| Crystal | Space group | Method | Remark | Result |
|---|---|---|---|---|
| CaMg3F8 | Pm-3m | PET-MAD-S 1.6 (machine-learned potential) | - | conventional cell volume 129.7 Å³; number of formula units Z 1; volume per atom 10.81 Å³ |
| tetragonal Ni₂CuMg₅O₈ | P4/mmm, #123 | r2SCAN+rVV10 | doubtful | conventional cell volume (16 atoms) 146.4 Å³; volume per atom 9.149 Å³ |
| orthorhombic Ti₂SrSnO₆ | Amm2, #38 | PBE | - | conventional cell volume (20 atoms) 255.0 Å³; volume per atom 12.75 Å³ |
| orthorhombic AlGaN₂ | Pna2₁, #33 | r2SCAN | - | conventional cell volume 174.2 Å³; number of atoms in the cell 16; volume per atom 10.89 Å³ |
| tetragonal USrRbO₄ | I4mm, #107 | r2SCAN+U | - | conventional cell volume (Z = 2) 250.5 Å³; volume per atom 17.89 Å³ |
| monoclinic Zr₃CN₂ | C2/c, #15 | r2SCAN | - | conventional cell volume (24 atoms) 297.6 Å³; volume per atom 12.40 Å³ |
| Al2MgO4 spinel | Fd-3m | PBE | - | conventional cell volume (Z = 8) 544.5 Å³ |
| tetragonal CuCdY₂ | P4/mmm, #123 | PET-MAD-S 1.6 (machine-learned potential) | - | conventional cell volume 93.72 Å³; number of formula units Z 1; volume per atom 23.43 Å³ |
| monoclinic WTi₂Si₂Ge₄ | C2, #5 | r2SCAN | - | conventional cell volume (Z = 2) 267.7 Å³ |
| tetragonal Ga₃Ta₂ | P4/m, #83 | PBEsol | - | conventional cell volume (Z = 2) 158.5 Å³ |
| trigonal Sn₂Sc₆N | P3̄m1, #164 | SevenNet-0 (machine-learned potential) | - | conventional cell volume (9 atoms) 180.1 Å³ |
| NbSi4C5 | I-4m2 | PET-OMat-S (machine-learned potential) | - | conventional cell volume (20 atoms) 225.1 Å³ |
| orthorhombic AgNiC₄N₄ | Cmcm, #63 | PET-OMat-S+D3(BJ) (machine-learned potential) | - | conventional cell volume 648.6 Å³; number of atoms in the cell 40; volume per atom 16.21 Å³ |
| rhombohedral V₂Pb₂BaO₈ | R3̄m, #166 | r2SCAN | - | conventional cell volume (hexagonal axes) 579.1 Å³; number of formula units Z 3 |
| tetragonal Ti₂CrLiO₆ | I4₁/amd, #141 | r2SCAN | - | conventional cell volume 412.0 Å³; number of formula units Z 4; volume per atom 10.30 Å³ |
| cubic SrAl₂O₄ (strontium aluminate) | Fd3̄m, #227 | r2SCAN | - | conventional cell volume 649.0 Å³; number of atoms in the cell 56 |
| GaBP2 | R3m | r2SCAN | - | conventional cell volume (hexagonal axes) 190.1 Å³; number of atoms in the cell 12; volume per atom 15.84 Å³ |
| cubic MnLiF₃ | Pm3̄m, #221 | r2SCAN+U | - | conventional cell volume 47.10 Å³; number of formula units Z 1 |
| BaCaInGa | F-43m | r2SCAN | - | conventional cell volume 505.4 Å³; number of formula units Z 4 |
| Sc3UCo6Ge2 | P3m1 | HISS | - | conventional cell volume (12 atoms) 164.8 Å³ |
| orthorhombic TaW₃Se₄Te₄ | Pmm2, #25 | rVV10 | - | conventional cell volume (12 atoms) 294.3 Å³ |
| tetragonal PbNi₉Fe₂ | P4/mmm, #123 | r2SCAN | - | conventional cell volume 140.6 Å³; number of atoms in the cell 12; volume per atom 11.72 Å³ |
| orthorhombic Y₂MgO₄ | Cmce, #64 | SevenNet-0+D3(BJ) (machine-learned potential) | - | conventional cell volume 346.9 Å³; number of formula units Z 4 |
| Cs2SeS | P21/c | r2SCAN | - | conventional cell volume 699.5 Å³; number of formula units Z 4; volume per atom 43.72 Å³ |